Calculated properties

| Formula | Symmetry | Theory | Result |
|---|---|---|---|
| BiO4Ta | P2/c, No. 13 | r²SCAN | unit cell volume 160.0 Å³; number of atoms in the cell 12 |
| CuHg3La4 | P4/mmm, No. 123 | r²SCAN | volume of the conventional unit cell 225.3 Å³; number of formula units Z 1 |
| ordered Sn0.375Si0.125Ge0.5 | R3m, No. 160 | PET-OMAD-S (machine-learned potential) | unit cell volume (hexagonal axes) 638.7 Å³; number of atoms in the cell 24 |
| Ge2Sb2Se5 | P-3m1, No. 164 | rev-vdW-DF2 | volume of the conventional unit cell 226.2 Å³; number of atoms in the cell 9 |
| Ge10Ho5Os4 | P4/mbm, No. 127 | r²SCAN | unit cell volume (Z = 2) 723.5 Å³ |
| V3CP | Cmcm | r²SCAN | volume of the conventional unit cell 223.8 Å³; number of atoms in the cell 20; volume per atom 11.19 Å³ |
| Ga13N11O2 | I-4m2, No. 119 | PBEsol | conventional cell volume 606.8 Å³; number of formula units Z 2 |
| Ni2ScSi2 | I4/mmm, No. 139 | HSE12s | cell volume (Z = 2) 136.1 Å³ |
| Al2Y | P6/mmm, No. 191 | vdW-DF3-opt2 | volume of the conventional unit cell (3 atoms) 62.19 Å³ |
| AlGeLi | F-43m, No. 216 | PBE | unit cell volume 217.6 Å³; number of formula units Z 4; volume per atom 18.13 Å³ |
| Cu2ScAlSe4 | I-42m | r²SCAN | unit cell volume (16 atoms) 365.5 Å³; volume per atom 22.84 Å³ |
| Al2HfTa | P3m1, No. 156 | PET-MAD-S 1.6 (machine-learned potential) | unit-cell volume 216.3 Å³; number of atoms in the cell 12 |
| Hf2N2Ti | R3m, No. 160 | PBE | unit cell volume (hexagonal axes, Z = 3) 197.3 Å³ |
| CuNb | P6_3/mmc, No. 194 | PET-OMAD-S (machine-learned potential) | volume of the conventional unit cell (4 atoms) 64.28 Å³ |
| BaSe | Pm-3m | MS-PBEl | unit-cell volume 64.30 Å³; number of formula units Z 1 |
| Ba2CdB2O6 | R-3m | MACE-MPA-0 (machine-learned potential) | cell volume (hexagonal axes) 469.7 Å³; number of atoms in the cell 33 |